Simulation summary

Formula  Space group  Theory  Remark  Result
Cu5Pt3  P-6m2  EAM (force field)  -  cell volume (8 atoms) 103.0 Å³
CuIrS2  P21/m  HSE06 hybrid DFT  doubtful  cell volume (Z = 2) 147.8 Å³
tetragonal InLaN  P4/nmm  MACE-MPA-0 (machine-learned potential)  -  cell volume (6 atoms) 180.1 Å³
trigonal Hf3STe5  P3m1  DFT-LDA  -  cell volume (Z = 1) 236.9 Å³